* BaPtGe (space group P213): r²SCAN rms displacement along one axis at 0 K (Ba) 0.041 Å, rms displacement along one axis at 0 K (Pt) 0.034 Å, rms displacement along one axis at 0 K (Ge) 0.042 Å
* LaSiO (space group P-3m1): Meep, on r2SCAN contrast of the mask's dense lines 94.5 %, mask's difference in best focus between two pitches 7.4 nm
* tetragonal spinel zinc manganite: r2SCAN+U rms displacement at 298 K (Zn, c) 0.076 Å, rms displacement at 298 K (Zn, perpendicular to c) 0.075 Å, rms displacement at 298 K (Mn, c) 0.075 Å, rms displacement at 298 K (Mn, perpendicular to c) 0.061 Å, rms displacement at 298 K (O, c) 0.083 Å, rms displacement at 298 K (O, perpendicular to c) 0.070 Å
* Ag2InAlSe4 (space group I-4), electrons: r2SCAN + SOC highest power factor over relaxation time (300 K) 1.4 ×10¹⁰ W/(m K² s), highest power factor over relaxation time (600 K) 3.8 ×10¹⁰ W/(m K² s), highest power factor over relaxation time (900 K) 6.8 ×10¹⁰ W/(m K² s)
* Fr2Li2GeO4 (space group P-1): HSE computed band gap 4.59 eV
* FrCmTe2 (space group P63/mmc): r2SCAN+rVV10 shifted to the HSE06 gap computed onset above band gap 0.15 eV, onset of direct absorption at 10 per μm 2.74 eV, direct absorption at 589 nm 0.74 per μm, efficiency of an ideal solar cell 0.5 μm thick by direct absorption 18.8 %
* Ba3YIrO6 (space group R-3c): r²SCAN bulk over shear modulus 2.06, longitudinal sound speed 4.97 km/s, transverse sound speed 2.70 km/s, mean sound speed 3.01 km/s, Debye temperature 355 K, minimum lattice thermal conductivity 0.90 W/(m K)
* Ca2Pt4AgGe3 (space group P-4m2): r²SCAN (remark: elastically unstable) density 10.4 g/cm³
* ScBN2 (space group P3m1): HSE formation energy -0.76 eV/atom
* MgAl10O16 (space group R3m): r²SCAN switching barrier upper bound 256 meV/atom, polar well depth upper bound 161 meV/atom, ideal switching field upper bound 2547 MV/cm, non-polar reference's energy above the crystal 161 meV/atom
* (NH4)2NaFeF6 (space group Fm-3m): r2SCAN+U Curie Weiss temperature -3.7 K
* MnU2N3 (space group Immm): r²SCAN formation energy -1.39 eV/atom